Calculated properties

At the r2SCAN level, TiVAl4B12 [P6mm, no. 183] shows a volume of the conventional unit cell (Z = 1) of 149.9 Å³.

At the LDA level, RuLiZn2 [P4/mmm] shows a cell volume V of 50.22 Å³ and a number of formula units Z of 1.

According to r2SCAN, Ni5Pt3Si4 [I-42m] has a conventional cell volume of 322.4 Å³ and a number of formula units Z of 2.

According to r2SCAN, Mg2PdB2 [P63/mmc, no. 194] has a cell volume (Z = 2) of 123.0 Å³.

At the r2SCAN+D3(BJ) level, Na3Cd2Cl7 [I4/mmm, no. 139] shows a unit cell volume of 634.3 Å³, a number of atoms in the cell of 24 and a volume per atom of 26.43 Å³.

At the PBEsol level, InSn [I-4m2, no. 119] shows a conventional cell volume of 105.9 Å³ and a number of atoms in the cell of 4.

At the BEEF-vdW level, Zr2Au3In2 [R-3m, no. 166] shows a unit-cell volume (hexagonal axes, 21 atoms) of 473.6 Å³ and a volume per atom of 22.55 Å³.

According to PBEsol, WCo3PtNi3 [P-4m2, no. 115] has a cell volume of 91.81 Å³ and a number of formula units Z of 1.

According to r2SCAN, Ti3Zn2Al [P2/m, no. 10] has a unit cell volume of 92.79 Å³, a number of formula units Z of 1 and a volume per atom of 15.46 Å³.

According to MACE-MPA-0 (machine-learned potential), Ti4MnCo [P2/m, no. 10] has a unit cell volume (6 atoms) of 85.87 Å³.

At the r2SCAN+rVV10 level, SnGeSe2 [R3m, no. 160] shows a volume of the conventional unit cell (hexagonal axes) of 300.6 Å³ and a number of formula units Z of 3.

According to rVV10, C17Fe5PdO16 [P-1, no. 2] has a unit-cell volume (Z = 2) of 1124 Å³ and a volume per atom of 14.41 Å³.